Simulation summary

[r²SCAN+rVV10] Ba2CuO2Br [Pmmn, orthorhombic]: cell volume = 304.4 Å³, number of atoms in the cell = 12
[r²SCAN+rVV10] MgBeZnSe3 [P3m1, trigonal]: conventional cell volume = 130.6 Å³, number of formula units Z = 1
[PBEsol] HfMoTi2O8 [C2/m, monoclinic]: volume of the conventional unit cell (24 atoms) = 265.3 Å³
[r2SCAN] Ca3InO [Pm-3m]: cell volume V = 114.8 Å³, number of formula units Z = 1
[r²SCAN+rVV10] In15RhSe16S8 [P1]: unit cell volume (Z = 1) = 1274 Å³
[BEEF-vdW] Pb2CdSnTe4 [R-3m, rhombohedral]: unit cell volume (hexagonal axes) = 818.2 Å³, number of atoms in the cell = 24
[r2SCAN] LiZr2O2 [R-3m, rhombohedral]: unit-cell volume (hexagonal axes) = 203.7 Å³, number of atoms in the cell = 15
[HSE06] CaB6 [Pm-3m, cubic]: cell volume (Z = 1) = 70.70 Å³
[EAM (force field)] B11 TiCu: cell volume = 59.40 Å³, number of atoms in the cell = 4
[HSE06] LiScNiSi [F-43m, cubic]: cell volume V = 209.3 Å³, number of formula units Z = 4
[revTPSS] GaAlSb2 [R3m]: unit-cell volume (hexagonal axes, 24 atoms) = 698.8 Å³
[r2SCAN] LiMo3AsS5 [Cm, monoclinic]: volume of the conventional unit cell = 399.2 Å³, number of formula units Z = 2
[r²SCAN+D4] WOCl4 [I4]: unit cell volume (12 atoms) = 285.7 Å³, volume per atom = 23.81 Å³
[GFN1-xTB (tight binding)] GeSi9 [I-4]: unit cell volume = 444.5 Å³, number of formula units Z = 2, volume per atom = 22.23 Å³
[LDA] Cu2TiP2 [P-3m1, trigonal]: volume of the conventional unit cell (Z = 1) = 67.56 Å³
[HSE06] C3Si2 [I41/amd]: volume of the unit cell (Z = 4) = 184.4 Å³